AgTaO3 (R-3) was studied in DFT (PBEsol), where its cell volume (hexagonal axes) equals 400.2 Å³ and its number of atoms in the cell equals 30.

tetragonal perovskite SrSnO3 was studied in rigid-ion Morse (force field), where its cell volume (20 atoms) equals 267.6 Å³ and its volume per atom equals 13.38 Å³.